TiNiCo2 (space group P4/mmm), on the lattice of TiRhCo2 by mBEEF (remark: doubtful) -> net moment 0.45 μB/atom
ULi₂GeSe₄ (space group P2/m) by DFT-r2SCAN -> net moment 0.00 μB/atom
BaK₄Rb (space group P3̄m1) by revTPSS -> net moment 0.00 μB/atom
Ga4NbO8 (space group C2/m) by DFT-r2SCAN -> net moment 0.00 μB/atom
L12 NiPt₃ by HISS (remark: doubtful) -> net moment 0.71 μB/atom
Mn₄TiSc (space group F4̄3m) by PBEsol+SOC -> net moment 0.25 μB/atom
AuKTe (space group P6₃/mmc) by r2SCAN+rVV10 -> net moment 0.00 μB/atom
Zn₃CuRb₄F₁₂ (space group I4/mmm) by r2SCAN+U -> net moment 0.05 μB/atom
Ni₅Ba₆O₁₅ (space group R32) by r2SCAN+U (remark: the magnetic order is undecided) -> net moment 0.08 μB/atom
In₂CoNi₂Pd (space group Cmmm) by DFT-r2SCAN -> net moment 0.51 μB/atom
β-digallium triselenide (space group Cc) by r2SCANh -> net moment 0.00 μB/atom
millerite (nickel monosulfide) (space group R3m) by revPBE+D3 (remark: D3 may have made this false) -> net moment 0.00 μB/atom
Co₂FeV₃P₆O₂₄ (space group P1) by r2SCAN+U -> net moment 0.14 μB/atom
InSr₄Ba (space group P4/mmm) by DFT-r2SCAN -> net moment 0.00 μB/atom
Mn₆Hg₂S₇Se (space group P3m1) by DFT-HSE06 (remark: not the ground state) -> net moment 1.88 μB/atom
Ga₂Au₂ZrLa (space group P6̄m2) by DFT-r2SCAN -> net moment 0.10 μB/atom
YNi2SbO6 (space group R3) by r2SCAN+U -> net moment 0.00 μB/atom
NiCu₃Cs₂F₁₀ (space group P1̄) by r2SCAN+U -> net moment 0.06 μB/atom
PtYSr₂O₆ (space group P2₁/c) by DFT-r2SCAN -> net moment 0.10 μB/atom
SnCr₃Na₃S₈ (space group R3̄m) by DFT-r2SCAN -> net moment 0.00 μB/atom
SrWF6 (space group R-3) by r2SCAN+U -> net moment 0.25 μB/atom
NpY₂K₂Se₆ (space group C2/m) by r2SCAN+rVV10 -> net moment 0.00 μB/atom
zircon-type gadolinium orthovanadate by DD-RSH-CAM -> net moment 1.17 μB/atom
TiMgON (space group P4/mmm) by DFT-r2SCAN -> net moment 0.00 μB/atom